Task: estimate the PBEsol result for orthorhombic Ce-Ni-Al compound CeNiAl4 [Cmcm].
Answer: cell volume (24 atoms) 413.1 Å³ and volume per atom 17.21 Å³

Task: estimate the rVV10 result for cubic germanium(II) selenide.
Answer: unit cell volume (Z = 4) 189.0 Å³

Task: estimate the r2SCAN result for orthorhombic NaAu2Si (sodium gold silicide) [Pnma].
Answer: unit cell volume 299.2 Å³ and number of formula units Z 4

Q: What does vdW-DF-C09 give for tetragonal Mg5STe4 [I4/mmm]?
A: The volume of the unit cell is 494.6 Å³ and the number of formula units Z is 2.

Task: estimate the r2SCAN+U+rVV10 result for triclinic Li13Cr5O18 (lithium chromium oxide) [P-1].
Answer: unit cell volume (Z = 1) 294.1 Å³ and volume per atom 8.170 Å³

Q: What does r2SCAN give for Ru4RhAg [P-6m2]?
A: The unit cell volume is 84.97 Å³, the number of formula units Z is 1 and the volume per atom is 14.16 Å³.

Task: estimate the TM result for orthorhombic La-Y-Ga-Sn compound LaYGaSn [Amm2].
Answer: cell volume V (Z = 2) 217.6 Å³

Task: estimate the r2SCAN result for double perovskite La2MgGeO6.
Answer: unit cell volume (hexagonal axes, 30 atoms) 351.6 Å³